Compound & Space group & Functional & Remark & Result \\
\hline
Zr₄PdPt & Cmmm & r²SCAN & - & elastic tensor component C44 67.8 GPa; elastic tensor component C55 64.3 GPa; elastic tensor component C66 67.6 GPa \\
GdFe6Ga6 & Immm & r²SCAN & - & elastic tensor component C44 49.8 GPa; elastic tensor component C55 72.6 GPa; elastic tensor component C66 55.7 GPa \\
wurtzite BeS & P6₃mc & r²SCAN & - & elastic tensor component C11 197 GPa; elastic tensor component C12 55.7 GPa; elastic tensor component C13 36.4 GPa; elastic tensor component C33 226 GPa; elastic tensor component C44 58.1 GPa \\
ZnTi₂Sn₂O₇ & C2/c & r2SCAN+rVV10 & - & elastic tensor component C11 90.0 GPa; elastic tensor component C12 7.8 GPa; elastic tensor component C13 37.5 GPa; elastic tensor component C22 40.8 GPa; elastic tensor component C23 18.4 GPa; elastic tensor component C33 73.5 GPa \\
Mn₂TiTe₆ & C2/m & r2SCAN+rVV10 & - & elastic tensor component C46 7.4 GPa \\
CaYAsS & R3m & r²SCAN & - & elastic tensor component C11 129 GPa; elastic tensor component C12 34.3 GPa; elastic tensor component C13 38.7 GPa; elastic tensor component C33 115 GPa; elastic tensor component C44 51.3 GPa; elastic tensor component C14 8.1 GPa \\
Zn₃CrN₄ & Pmn2₁ & r²SCAN & - & elastic tensor component C11 260 GPa; elastic tensor component C12 128 GPa; elastic tensor component C13 111 GPa; elastic tensor component C22 262 GPa; elastic tensor component C23 109 GPa; elastic tensor component C33 308 GPa \\
Mg₆MnN₅ & P6₃/mcm & r²SCAN & elastically unstable & elastic tensor component C11 190 GPa; elastic tensor component C12 107 GPa; elastic tensor component C13 37.0 GPa; elastic tensor component C33 247 GPa; elastic tensor component C44 -17.2 GPa \\
La₄N₂Se₃ & C2/c & r2SCAN+rVV10 & - & elastic tensor component C46 5.4 GPa \\
Gd₃(BO₃)₂F₃ & C2/c & r²SCAN & - & elastic tensor component C11 176 GPa; elastic tensor component C12 91.3 GPa; elastic tensor component C13 96.4 GPa; elastic tensor component C22 208 GPa; elastic tensor component C23 120 GPa; elastic tensor component C33 262 GPa \\
C9H19NO7 & P1 & r2SCAN+rVV10 & - & elastic tensor component C45 -0.6 GPa; elastic tensor component C46 -2.1 GPa; elastic tensor component C56 0.0 GPa \\
BaCa(SeO4)2 & R-3 & r²SCAN & - & elastic tensor component C11 85.0 GPa; elastic tensor component C12 36.7 GPa; elastic tensor component C13 34.7 GPa; elastic tensor component C33 56.2 GPa; elastic tensor component C44 35.5 GPa; elastic tensor component C14 12.8 GPa \\
Ca₂Ru₂Ga₃ & C2/m & r²SCAN & - & elastic tensor component C11 95.6 GPa; elastic tensor component C12 40.3 GPa; elastic tensor component C13 43.0 GPa; elastic tensor component C22 132 GPa; elastic tensor component C23 104 GPa; elastic tensor component C33 141 GPa \\
CaLa₈Rh₄ & C2/m & r²SCAN & - & elastic tensor component C44 17.4 GPa; elastic tensor component C55 8.9 GPa; elastic tensor component C66 10.4 GPa; elastic tensor component C15 0.1 GPa; elastic tensor component C25 5.4 GPa; elastic tensor component C35 1.6 GPa \\
La₂Ni₃InSi₄ & P4̄m2 & r²SCAN & - & elastic tensor component C11 200 GPa; elastic tensor component C12 66.0 GPa; elastic tensor component C13 85.9 GPa; elastic tensor component C33 187 GPa; elastic tensor component C44 74.2 GPa; elastic tensor component C66 57.0 GPa \\